DFT results

Mg on Al's site in GaAlP2 in P-4m2 (in the growth that favours it most) was studied in r2SCAN with HSE06 band edges, where its defect formation energy ΔH_D,q (q = 0, E_F = E_V) equals 1.72 eV and its defect formation energy ΔH_D,q (q = -1, E_F = E_V) equals 1.78 eV.